| Compound | Symmetry | Case | Theory | E_ads of CO (HSE06+D4) [eV] | E_ads of H2O (HSE06+D4) [eV] | ΔEad(CO) − ΔEad(H2O) from D4-corrected HSE06 [eV] |
|---|---|---|---|---|---|---|
| monoclinic Mo2Ni2CuLaSr2O12 | #4 | (001) facet | the study of adsorption in HSE06+D4 (starting from r2SCAN's structures) | -1.08 | -1.16 | 0.08 |